Calculated properties

Q: What does r2SCAN+rVV10 give for SrCa₂As₂ (P-3m1)?
A: The high-frequency edge of the phonon DOS is 255 1/cm, the maximum ωLO(Γ) is 255 1/cm, the ⟨ωph⟩ is 144 1/cm, the Debye temp. (from avg. phonon frequency) is 277 K, the largest phonon DOS gap is 0 1/cm and the zero-point vibrational energy (ZPVE) is 26.8 meV atom⁻¹.

Task: estimate the r2SCAN result for antiperovskite Y₃SnC.
Answer: high-frequency edge of the phonon DOS 512 1/cm, ⟨ωph⟩ 194 1/cm, Debye temp. (from avg. phonon frequency) 372 K, largest phonon DOS gap 133 1/cm, zero-point vibrational energy (ZPVE) 36.0 meV atom⁻¹ and constant-volume specific heat capacity at 298 K 0.285 J g⁻¹ K⁻¹

Task: estimate the r2SCAN result for benitoite-type KCaP₃O₉.
Answer: high-frequency edge of the phonon DOS 1336 1/cm, ⟨ωph⟩ 491 1/cm, Debye temp. (from avg. phonon frequency) 942 K, largest phonon DOS gap 136 1/cm, zero-point vibrational energy (ZPVE) 91.3 meV atom⁻¹ and constant-volume specific heat capacity at 298 K 0.724 J g⁻¹ K⁻¹

Task: estimate the r2SCAN result for Co₂₁Ge₂B₆ (Fm-3m).
Answer: high-frequency edge of the phonon DOS 581 1/cm, ⟨ωph⟩ 277 1/cm, Debye temp. (from avg. phonon frequency) 532 K, largest phonon DOS gap 153 1/cm, zero-point vibrational energy (ZPVE) 51.5 meV atom⁻¹ and constant-volume specific heat capacity at 298 K 0.423 J g⁻¹ K⁻¹

Task: estimate the r2SCAN result for Co₃NiSi₈ (Pm-3m).
Answer: high-frequency edge of the phonon DOS 415 1/cm, ⟨ωph⟩ 298 1/cm, Debye temp. (from avg. phonon frequency) 571 K, largest phonon DOS gap 0 1/cm, zero-point vibrational energy (ZPVE) 55.4 meV atom⁻¹ and constant-volume specific heat capacity at 298 K 0.544 J g⁻¹ K⁻¹

Task: estimate the r2SCAN result for cobalt phosphosulphide (Pbca).
Answer: high-frequency edge of the phonon DOS 487 1/cm, maximum ωLO(Γ) 487 1/cm, ⟨ωph⟩ 325 1/cm, Debye temp. (from avg. phonon frequency) 623 K, largest phonon DOS gap 0 1/cm and zero-point vibrational energy (ZPVE) 60.4 meV atom⁻¹

Q: What does r2SCAN+rVV10 give for CsTlY₂S₄ (P-6m2)?
A: The high-frequency edge of the phonon DOS is 316 1/cm, the maximum ωLO(Γ) is 316 1/cm, the ⟨ωph⟩ is 159 1/cm, the Debye temp. (from avg. phonon frequency) is 304 K, the largest phonon DOS gap is 17 1/cm and the zero-point vibrational energy (ZPVE) is 29.5 meV atom⁻¹.

Task: estimate the r2SCAN result for Gd₃RuO₇ (Cmc2₁).
Answer: high-frequency edge of the phonon DOS 786 1/cm, ⟨ωph⟩ 317 1/cm, Debye temp. (from avg. phonon frequency) 609 K, largest phonon DOS gap 0 1/cm, zero-point vibrational energy (ZPVE) 59.0 meV atom⁻¹ and constant-volume specific heat capacity at 298 K 0.321 J g⁻¹ K⁻¹

Task: estimate the r2SCAN+rVV10 result for Zn₃BeTe₄ (P-43m).
Answer: high-frequency edge of the phonon DOS 431 1/cm, maximum ωLO(Γ) 431 1/cm, ⟨ωph⟩ 163 1/cm, Debye temp. (from avg. phonon frequency) 313 K, largest phonon DOS gap 196 1/cm and zero-point vibrational energy (ZPVE) 30.4 meV atom⁻¹

Task: estimate the r2SCAN result for orthorhombic bismuth(III) fluoride.
Answer: high-frequency edge of the phonon DOS 476 1/cm, maximum ωLO(Γ) 475 1/cm, ⟨ωph⟩ 204 1/cm, Debye temp. (from avg. phonon frequency) 392 K, largest phonon DOS gap 0 1/cm and zero-point vibrational energy (ZPVE) 38.0 meV atom⁻¹

Task: estimate the r2SCAN+U result for CsCoCl₃·2H₂O (Pcca).
Answer: high-frequency edge of the phonon DOS 3556 1/cm, maximum ωLO(Γ) 3556 1/cm, ⟨ωph⟩ 738 1/cm, Debye temp. (from avg. phonon frequency) 1416 K, largest phonon DOS gap 1783 1/cm and zero-point vibrational energy (ZPVE) 137.3 meV atom⁻¹

Q: What does r2SCAN+rVV10 give for HgP2 (P63/mmc)?
A: The high-frequency edge of the phonon DOS is 538 1/cm, the ⟨ωph⟩ is 202 1/cm, the Debye temp. (from avg. phonon frequency) is 388 K, the largest phonon DOS gap is 153 1/cm, the zero-point vibrational energy (ZPVE) is 37.6 meV atom⁻¹ and the constant-volume specific heat capacity at 298 K is 0.253 J g⁻¹ K⁻¹.

Task: estimate the r2SCAN result for RbPt(SO4)2 (P-1).
Answer: high-frequency edge of the phonon DOS 1326 1/cm and maximum ωLO(Γ) 1326 1/cm

Q: What does r2SCAN+U give for BaFeRuO₆ (P312) (remark: has imaginary modes; may be too low, without LO-TO splitting)?
A: The high-frequency edge of the phonon DOS is 695 1/cm.

Q: What does r2SCAN give for Li5AlS4 (P21/m)?
A: The high-frequency edge of the phonon DOS is 518 1/cm, the maximum ωLO(Γ) is 518 1/cm, the ⟨ωph⟩ is 272 1/cm, the Debye temp. (from avg. phonon frequency) is 521 K, the largest phonon DOS gap is 0 1/cm and the zero-point vibrational energy (ZPVE) is 50.6 meV atom⁻¹.

Task: estimate the r2SCAN result for Sc₂Ni₂Sn (P4/mbm).
Answer: high-frequency edge of the phonon DOS 260 1/cm, ⟨ωph⟩ 156 1/cm, Debye temp. (from avg. phonon frequency) 300 K, largest phonon DOS gap 0 1/cm, zero-point vibrational energy (ZPVE) 29.1 meV atom⁻¹ and constant-volume specific heat capacity at 298 K 0.363 J g⁻¹ K⁻¹